{"compound": "Zr2PdNi3In2", "space_group": "P-4m2, tetragonal", "method": "MACE-MPA-0 (machine-learned potential)", "volume per atom [A^3/atom]": 16.6}
{"compound": "YCoNiP2", "space_group": "I-4m2, tetragonal", "method": "r2SCAN meta-GGA", "elastic stiffness C11 [GPa]": 295, "elastic stiffness C12 [GPa]": 63.3, "elastic stiffness C13 [GPa]": 105, "elastic stiffness C33 [GPa]": 235, "elastic stiffness C44 [GPa]": 122, "elastic stiffness C66 [GPa]": 82.2}